Calculated properties

With HSE06, we obtain for β-silver gallate a magnetic moment of 0.00 μB/formula unit. With PBEsol, we obtain for Co2 Ni3 Pt2 (R-3m) (remark: another spin order may be lower) a net moment of 5.95 μB/formula unit.